According to DFT (HSE06), orthorhombic La2CoO4 (No. 64) has an energy gap E_g of the HSE06 starting point for one-shot GW of 3.32 eV.